According to DFT-HSE06, RuAlSrBaO6 (F-43m) has a computed direct band gap of 2.15 eV, a theoretical density of 6.35 g cm⁻³ and an energy relative to the most stable decomposition products of 41 meV/atom. According to r²SCAN+rVV10, the yttrium silver chloride YAg3Cl6 (R-3) has a computed direct band gap of 3.54 eV.